formula & symmetry & method & result \\
\hline
CuLuOTe & P4/nmm & vdW-DF2 & cell volume V 160.3 Å³; number of formula units Z 2 \\
RuCo$_3$Al$_4$ & Im$\bar{3}$m & RPBE & cell volume 199.6 Å³; number of formula units Z 2 \\
CuBa$_2$TeO$_6$ & I4/mmm & DFT-r2SCAN & volume of the conventional unit cell 272.6 Å³; number of atoms in the cell 20; volume per atom 13.63 Å³ \\
K2Cd(SeO3)2 & R-3m & DFT-r2SCAN & volume of the unit cell (hexagonal axes, 33 atoms) 532.0 Å³; volume per atom 16.12 Å³ \\
Zn$_2$Sr & Imma & DFT-r2SCAN & volume of the unit cell 280.0 Å³; number of atoms in the cell 12; volume per atom 23.33 Å³ \\
Ag5F4Br & I4/m & r2SCAN+D3(BJ) & cell volume V (Z = 2) 321.0 Å³ \\
SnZrS3Se & Cm & HSE06+D3(BJ) & volume of the conventional unit cell 270.4 Å³; number of atoms in the cell 12 \\
NaSeO$_2$F & Cc & DFT-r2SCAN & conventional cell volume (20 atoms) 301.6 Å³ \\
Be2PN3 & Cmc21 & DFT-PBEsol & unit-cell volume 187.2 Å³; number of atoms in the cell 24 \\
Mg$_2$TeSe & P4/mmm & DFT-r2SCAN & cell volume V 94.12 Å³; number of atoms in the cell 4; volume per atom 23.53 Å³ \\
SnCs$_2$Ge$_3$O$_9$ & P6$_3$/m & DFT-HSE06 & unit cell volume (Z = 2) 490.5 Å³; volume per atom 16.35 Å³ \\
Ga$_2$MnF$_8$ & P$\bar{1}$ & r2SCAN+rVV10 & unit cell volume 136.2 Å³; number of atoms in the cell 11 \\
NaLi7O8 & Imm2 & DFT-HSE06 & volume of the unit cell 329.4 Å³; number of atoms in the cell 32; volume per atom 10.29 Å³ \\
LaLuO$_3$ (lanthanum lutetium oxide) & P2$_1$/m & DFT-PBEsol & volume of the unit cell 141.9 Å³; number of formula units Z 2 \\
TiP$_4$O$_{12}$ & Pbcn & DFT-r2SCAN & conventional cell volume (Z = 4) 944.5 Å³; volume per atom 13.89 Å³ \\
Sr2MgPt & R3m & r2SCAN+rVV10 & unit cell volume (hexagonal axes, 12 atoms) 415.1 Å³; volume per atom 34.59 Å³ \\